Calculations on trigonal ZnMgO2 (#156) with DFT-PBE yield a unit cell volume of 49.07 Å³ and a number of atoms in the cell of 4. With DFT-PBE, we obtain for CuInAl (Fmmm) a cell volume of 424.4 Å³ and a number of formula units Z of 8. With DFT-r2SCAN, we obtain for tetragonal Au4Zr (#87) a unit cell volume (Z = 2) of 180.2 Å³. Calculations on SrSi2 (P4132) with optB88-vdW yield a unit cell volume (12 atoms) of 284.7 Å³. With DFT (LDA), we obtain for GaAlAsSb (P3m1) a unit cell volume of 99.97 Å³ and a number of formula units Z of 1. With PET-OMat-S (machine-learned potential), we obtain for Li2HgSnSeTe3 (Cm) a volume of the conventional unit cell of 511.4 Å³ and a number of formula units Z of 2. Calculations on SrAgZn2In (Imm2) with DFT-r2SCAN yield a cell volume V of 226.8 Å³ and a number of formula units Z of 2. With DFT-r2SCAN, we obtain for tetragonal Sn2ThO4 (#139) a volume of the unit cell of 236.2 Å³, a number of formula units Z of 2 and a volume per atom of 16.87 Å³. Calculations on tetragonal Al7AgLa2 (#99) with r2SCAN+rVV10 yield a unit cell volume of 209.4 Å³ and a number of atoms in the cell of 10. With DFT-r2SCAN, we obtain for tetragonal CaRb2H4 (#139) a unit-cell volume of 296.8 Å³ and a number of atoms in the cell of 14. With DFT-PBE, we obtain for tetragonal NiW3Ta (#129) a unit cell volume (10 atoms) of 154.7 Å³. With PET-OMAD-S (machine-learned potential), we obtain for CuSnSb (F-43m) a unit-cell volume of 269.9 Å³ and a number of atoms in the cell of 12. With DFT-r2SCAN, we obtain for cubic Ni4MgY (#216) a cell volume V of 334.8 Å³ and a number of formula units Z of 4. Calculations on orthorhombic Pb5Se4Te (#71) with DFT-r2SCAN yield a volume of the unit cell (20 atoms) of 611.1 Å³ and a volume per atom of 30.55 Å³. Calculations on monoclinic Pd5Pt2 (#12) with MACE-MPA-0 (machine-learned potential) yield a unit-cell volume of 216.2 Å³, a number of formula units Z of 2 and a volume per atom of 15.45 Å³. With CHGNet 0.3.0 (machine-learned potential), we obtain for rhombohedral AlB5N6 (#146) a volume of the conventional unit cell (hexagonal axes, 36 atoms) of 239.5 Å³. With DFT-r2SCAN, we obtain for orthorhombic Al2PtIr (#65) a unit cell volume (Z = 2) of 111.4 Å³ and a volume per atom of 13.92 Å³. With DFT (LDA), we obtain for tetragonal IrW2Ta2 (#139) a unit cell volume (Z = 2) of 159.1 Å³. With HSE06+D3(BJ), we obtain for C4Br6 (C2/m) a conventional cell volume of 600.1 Å³ and a number of formula units Z of 2. Calculations on SrMg2Sn2 (I4/mmm) with PET-OMat-S (machine-learned potential) yield a cell volume V of 287.6 Å³ and a number of atoms in the cell of 10. With DFT-PBEsol, we obtain for CsSbNb2O7 (P4/mmm) a unit-cell volume of 167.5 Å³ and a number of atoms in the cell of 11. Calculations on perfluoronaphthalene (C10F8) with rVV10 yield a unit cell volume of 431.4 Å³, a number of atoms in the cell of 36 and a volume per atom of 11.98 Å³. Calculations on orthorhombic CaB4O7 (calcium tetraborate) (#63) with DFT-PBEsol yield a volume of the conventional unit cell of 396.3 Å³, a number of formula units Z of 4 and a volume per atom of 8.255 Å³. With r2SCAN+rVV10, we obtain for triclinic C22H26F4I2N4O2 (#2) a volume of the conventional unit cell of 583.8 Å³ and a number of formula units Z of 1. With r2SCAN+D4, we obtain for rhombohedral Al2Ga3P5 (#160) a conventional cell volume (hexagonal axes, 30 atoms) of 603.9 Å³. Calculations on monoclinic LiSeAsS (#8) with DFT-r2SCAN yield a unit-cell volume (Z = 2) of 164.9 Å³. Calculations on NaHg (Cmcm) with PET-OMat-S (machine-learned potential) yield a conventional cell volume (Z = 8) of 424.9 Å³. Calculations on RbSO2F (P21/m) with r2SCAN+rVV10 yield a unit cell volume (10 atoms) of 183.7 Å³. With DFT-r2SCAN, we obtain for hexagonal Pt3Pd3GeSi2 (#174) a unit-cell volume of 132.1 Å³ and a number of formula units Z of 1. Calculations on CsCl-type rhodium aluminide with DFT-PBE yield a unit cell volume (2 atoms) of 27.15 Å³. Calculations on tetragonal Li2CoSiO4 (lithium cobalt silicate) (#82) with r2SCAN+U yield a unit cell volume of 164.3 Å³ and a number of formula units Z of 2. With vdW-DF3-opt2, we obtain for orthorhombic Sb2Se3 (Pnma) a cell volume of 549.4 Å³ and a number of formula units Z of 4.